Simulation summary

Compound	Space group	System	Theory	Remark	Result
amorphous InGaZnO4	-	O vacancy, mean over sites	r2SCAN	the same calculation in HSE06 failed its lab check; a learned potential made the glass; only 4 of 12 sites gave a value	transition level above valence band (+2/+1) 2.21 eV; transition level above valence band (+1/0) 1.52 eV
LuSeO₃F	P2₁/m	N_O, site 2e at 0.08 0.25 0.47	r²SCAN with HSE06 band edges	-	transition level above valence band (+1/0) 1.84 eV; transition level below conduction band (+1/0) 3.58 eV; transition level above valence band (0/-1) 2.37 eV; transition level below conduction band (0/-1) 3.04 eV
ordered Cd₀.₈Zn₀.₂Se	R3m	Li_Zn	DD-RSH-CAM	further charges may be stable	transition level above valence band (+1/-1) 0.45 eV; transition level below conduction band (+1/-1) 1.63 eV
HfZrO4	Pc	Ga on Hf's site, an ordered alloy	HSE06	-	transition level above valence band (0/-1) 0.85 eV; transition level below conduction band (0/-1) 4.73 eV
Rb2Mg5As4	Cmcm	Li on Mg's site, site 4c at 0 0.01 0.25	r²SCAN+rVV10 with HSE06 band edges	further charges may be stable	transition level above valence band (0/-1) 0.54 eV; transition level below conduction band (0/-1) 1.56 eV
monoclinic HfO₂	-	(Ca_Hf + Ca_Hf) complex	r2SCAN	the host may rearrange around Ca_Hf–Ca_Hf(-1); the host may rearrange around Ca_Hf–Ca_Hf(-2)	transition level above valence band (-1/-2) 0.42 eV
Zn₂CdTe₃	Cc	Te_Cd	HSE06	-	transition level above valence band (-1/-2) 1.50 eV; transition level below conduction band (-1/-2) 0.51 eV
Mg₃BO₃F₃	P6₃/m	Si_B	r²SCAN with HSE06 band edges	-	transition level above valence band (+1/0) 4.07 eV; transition level below conduction band (+1/0) 3.52 eV; transition level above valence band (0/-1) 4.68 eV; transition level below conduction band (0/-1) 2.91 eV